{"formula": "Sr3Fe2TeO9", "sg": "P-3m1", "xc": "r2SCAN+U", "calculated logarithmic volume derivative of the minimum direct bandgap [eV]": -4.61, "d(log moment)/d(log volume)": 0.03, "hydrostatic bulk modulus [GPa]": 151}
{"formula": "trigonal K3Na(SeO4)2", "xc": "r2SCAN", "calculated logarithmic volume derivative of the minimum direct bandgap [eV]": -2.07, "hydrostatic bulk modulus [GPa]": 34.2}
{"formula": "Sb2O2(SO4)", "sg": "No. 18", "xc": "r2SCAN+rVV10", "calculated logarithmic volume derivative of the minimum direct bandgap [eV]": 1.44, "hydrostatic bulk modulus [GPa]": 27.2}
{"formula": "Ba3WO6", "sg": "Fm-3m", "xc": "r2SCAN", "calculated logarithmic volume derivative of the minimum direct bandgap [eV]": -2.18, "hydrostatic bulk modulus [GPa]": 106}